| crystal | symmetry | theory | phonon mean free path at 50% cumulative lattice thermal conductivity at 300 K (BTE, r2SCAN) [nm] | four-phonon (4ph) share of scattering among the phonons responsible for heat transport at 300 K from the Peierls–Boltzmann equation in r2SCAN [%] |
|---|---|---|---|---|
| cubic CuGaCr₄Te₈ | F4̄3m, No. 216 | r²SCAN | 101.1 | 7.0 |